Simulation summary

La3ONSe2 in No. 12 (at 300 K) was studied in r²SCAN, where its a-axis lattice thermal conductivity equals 2.2 W m⁻¹ K⁻¹, its lattice thermal conductivity along the b axis equals 3.8 W m⁻¹ K⁻¹ and its κL,c equals 1.8 W m⁻¹ K⁻¹.